r2SCAN+rVV10 run on Ga2S3 in Cmc21 finished: hole mass (along b) = 0.59 m_e, hole mass (along a) = 1.1 m_e, hole mass (along c) = 3.0 m_e
r2SCAN+rVV10 run on Zn2PAt in I-42d finished: hole mass (in the ab plane) = 0.52 m_e, hole mass (along c) = 0.64 m_e